Computed values

r2SCAN run on LiCaB9 (space group C2/m) finished: formation energy per atom = -0.39 eV/atom
r2SCAN run on YPd3B (space group P4mm) finished: formation energy per atom = -0.71 eV/atom
r2SCAN run on Ca2HfTaSb4 (space group P2/m) finished: formation energy per atom = -0.66 eV/atom
PBEsol run on PaSn4 (space group I4/m) finished: formation energy per atom = -0.17 eV/atom
r2SCAN run on Zr3GeP (space group Cm), Cm order with 50% unlike pairs finished: formation energy per atom = -0.96 eV/atom
r2SCAN run on SrZnIn2 (space group Cmcm) finished: formation energy per atom = -0.40 eV/atom
r2SCAN run on monoclinic KLuW2O8 finished: formation energy per atom = -2.76 eV/atom
HSEsol run on C14 HfAl2 (space group P63/mmc) finished: formation energy per atom = -0.51 eV/atom
r²SCAN+U run on Cu3Co2AlO6 (space group P-3m1) finished: formation energy per atom = -1.50 eV/atom
r²SCAN+rVV10 run on CsGaS3 (space group P21/c) finished: formation energy per atom = -1.01 eV/atom
r2SCAN run on Ta4BP (space group P4/mcc) finished: formation energy per atom = -0.68 eV/atom
r2SCAN run on Ti2NbAl (space group Pm) finished: formation energy per atom = -0.28 eV/atom
r2SCAN run on Sr2AgNpO6 (space group C2/m) finished: formation energy per atom = -2.62 eV/atom
HSE06 run on NaAgCd2In2S6 (space group Pm), 1 + 1 superlattice finished: formation energy per atom = -0.74 eV/atom
r²SCAN+rVV10 run on Tl2CuNpCl8 (space group P2/m) finished: formation energy per atom = -1.47 eV/atom
MACE-MPA-0 (machine-learned potential) run on TiZrN2 (space group P-6m2) finished: formation energy per atom = -1.65 eV/atom